| Formula | Space group | Method | Remark | Result | experiment |
|---|---|---|---|---|---|
| fresnoite-type Rb2V3O8 | - | r²SCAN+U | - | gap slope with pressure -27.0 meV/GPa; theoretical gap slope with log volume 0.85 eV; theoretical least direct gap slope with log volume 0.87 eV; log moment slope with log volume 0.08; hydrostatic bulk modulus 31.3 GPa | - |
| Zn3B7O13Cl | R3c | DFT (r2SCAN) | - | gap slope with pressure 62.9 meV/GPa; theoretical gap slope with log volume -9.48 eV; theoretical least direct gap slope with log volume -9.48 eV; hydrostatic bulk modulus 151 GPa | - |
| KTbS2 | R-3m | r²SCAN+rVV10 | 4f levels left out | gap slope with pressure -45.1 meV/GPa; theoretical gap slope with log volume 2.22 eV; theoretical least direct gap slope with log volume 2.27 eV; hydrostatic bulk modulus 49.3 GPa | - |
| CaGeF6 | Fm-3m | DFT (r2SCAN) | - | gap slope with pressure 83.7 meV/GPa; theoretical gap slope with log volume -5.53 eV; theoretical least direct gap slope with log volume -5.53 eV; hydrostatic bulk modulus 66.1 GPa | - |
| Rb2TiF6 | P63mc | DFT (r2SCAN) | - | gap slope with pressure 9.1 meV/GPa; theoretical gap slope with log volume -0.22 eV; theoretical least direct gap slope with log volume -0.22 eV; hydrostatic bulk modulus 24.6 GPa | - |
| ilmenite-type LiNbO3 | R-3 | DFT (r2SCAN) | - | gap slope with pressure -4.3 meV/GPa; theoretical gap slope with log volume 0.35 eV; theoretical least direct gap slope with log volume 0.40 eV; hydrostatic bulk modulus 83.3 GPa | LiNbO3 (trigonal, R3c): bulk modulus = 114.9 GPa (single crystal, 293 K, Hill average of single-crystal constants, adiabatic, resonance) |
| Sr2EuCu2NbO8 | I4/mcm | DFT (r2SCAN) | - | gap slope with pressure -1.4 meV/GPa; theoretical gap slope with log volume 0.19 eV; theoretical least direct gap slope with log volume 0.17 eV; log moment slope with log volume 0.15; hydrostatic bulk modulus 139 GPa | - |
| CaGaAlS4 | Cmcm | DFT (r2SCAN) | - | gap slope with pressure -17.2 meV/GPa; theoretical gap slope with log volume 1.03 eV; theoretical least direct gap slope with log volume 0.97 eV; hydrostatic bulk modulus 59.7 GPa | - |
| Mg3Si2As4 | C2/c | DFT (r2SCAN) | - | gap slope with pressure 15.3 meV/GPa; theoretical gap slope with log volume -0.88 eV; theoretical least direct gap slope with log volume -1.28 eV; hydrostatic bulk modulus 57.6 GPa | - |
| Na5H7Se4O18 | P-1 | DFT (r2SCAN) | - | gap slope with pressure 21.7 meV/GPa; theoretical gap slope with log volume -0.75 eV; theoretical least direct gap slope with log volume -0.65 eV; hydrostatic bulk modulus 34.4 GPa | - |
| Au2SeBr3 | P-1 | r²SCAN+rVV10 | - | gap slope with pressure -76.5 meV/GPa; theoretical gap slope with log volume 1.39 eV; theoretical least direct gap slope with log volume 1.94 eV; hydrostatic bulk modulus 18.2 GPa | - |
| TlCd(NO2)3 | R3 | DFT (r2SCAN) | - | gap slope with pressure -50.5 meV/GPa; theoretical gap slope with log volume 1.86 eV; theoretical least direct gap slope with log volume 1.92 eV; hydrostatic bulk modulus 36.7 GPa | - |